Simulation summary

MnP-type cobalt arsenide, Ga_As, sublattice concentration 1/16; PBE (remark: doubtful: the average over energy may be far from the value at the Fermi level itself, and can even change the other way); spin polarization near EF 7.66 %